Simulation summary

When chromium niobate (P-421m, #113) is calculated with a learned potential, harmonic, on a structure that the potential relaxed and DFT didn't, the lowest Γ-point optical phonon frequency from a machine-learned potential (negative if imaginary) is 121 1/cm, the ω_max(Γ) (MLIP, no LO-TO splitting) is 851 1/cm, the MLIP-predicted frequency of the softest cell-doubling mode (negative for an unstable mode) is 53 1/cm, the largest imaginary phonon frequency from a machine-learning potential (given as negative, 0 if none) is 0 1/cm, the maximum phonon frequency (machine-learning potential) is 851 1/cm and the average phonon frequency from a machine-learning interatomic potential is 401 1/cm. We ran r2SCAN+rVV10 on TlAg2CaCl8 (thallium silver calcium chloride) (P2/m, #10) and found that its mean Bader effective charge QB of Tl is 1.37 e, its mean Bader effective charge QB of Ag is 0.78 e, its mean Bader effective charge QB of Ca is 1.60 e and its mean Bader effective charge QB of Cl is -0.57 e.